Crystal & Symmetry & Method & Remark & Intrinsic σ/τ along the a axis at room temperature [×10¹⁸ per Ω m s] & Intrinsic σ/τ along the a axis at 600 K [×10¹⁸ per Ω m s] & Intrinsic σ/τ along the a axis at 900 K [×10¹⁸ per Ω m s] & Ratio of b-axis electrical conductivity to relaxation time at room temperature without doping [×10¹⁸ per Ω m s] & Ratio of b-axis electrical conductivity to relaxation time at 600 K without doping [×10¹⁸ per Ω m s] & Ratio of b-axis electrical conductivity to relaxation time at 900 K without doping [×10¹⁸ per Ω m s] \\
\hline
Ba3GeO & Pnma & r²SCAN + spin-orbit coupling & The undoped crystal's own electrons and holes change the coefficient by 10 μV/K or more up to 10¹⁹ per cm³ at 600 K and up to 10²⁰ at 900 K, and the second set's often at heavier doping and lower temperature too. Those values hang on the gap, and on giving electrons and holes the same relaxation time. r2SCAN usually makes a gap too narrow. HSE06 gives these bands a gap of 0.57 eV & 0.00033 & 0.078 & 0.66 & 0.00056 & 0.11 & 0.78 \\